Compound, Symmetry, Case, Method, Remark, Result
F2 Fe1 S6, "P-1, #2", -, r2SCAN+rVV10, -, elastic modulus c24 -9.4 GPa; elastic modulus c25 -1.0 GPa; elastic modulus c26 0.6 GPa; elastic modulus c34 -9.7 GPa; elastic modulus c35 3.0 GPa; elastic modulus c36 -0.9 GPa
SnGe2O6, C2/c, -, r2SCAN meta-GGA, -, elastic modulus c44 41.8 GPa; elastic modulus c55 48.0 GPa; elastic modulus c66 65.7 GPa; elastic modulus c15 0.5 GPa; elastic modulus c25 -3.0 GPa; elastic modulus c35 -3.6 GPa
La-Y-Ga compound La4YGa5, "P4/mmm, #123", "(101) surface, 7.2 Å thin film", r2SCAN meta-GGA, -, surface energy 1.09 J/m2
Cu5Sn, C2, -, HSE06 hybrid DFT, doubtful: it includes the strain energy of another functional's geometry, formation enthalpy 0.00 eV atom⁻¹
LuAsO4, I41/amd, -, "a calculation of effective masses (r2SCAN on HSE06's structure, without spin-orbit coupling)", -, electron effective mass for density of states calculations 0.43 mₑ; density of states effective mass of holes m_dh 8.48 mₑ; direction-averaged hole mass 3.40 mₑ; minimum CB to CB+1 separation ΔE_min around the CBM 2.08 eV; minimum directional electron effective mass 0.40 mₑ; maximum directional electron effective mass 0.46 mₑ
C11H14Ag2I3NS2, "P-1, #2", -, r2SCAN+rVV10, -, G 5.3 GPa; Young's modulus 14.1 GPa; Poisson's ratio σ 0.32; ρ 3.06 g/cm^3; bulk modulus under hydrostatic loading 12.7 GPa; universal anisotropy 1.7
Ca6 Sb1 Si2, "Immm, #71", -, r2SCAN meta-GGA, -, formation enthalpy -0.63 eV atom⁻¹
RbBa2TaO5 (rubidium barium tantalum oxide), "Immm, #71", -, r2SCAN meta-GGA, -, electron effective mass m_n* (density of states) 2.5 mₑ; effective density of states for electrons at room temperature 1e+20 cm⁻³; energy offset of the second conduction band from the first 0.42 eV; hole effective mass 5.7 mₑ; hole density-of-states effective mass 13 mₑ; 300 K effective density of valence-band states N_V 1.1e+21 cm⁻³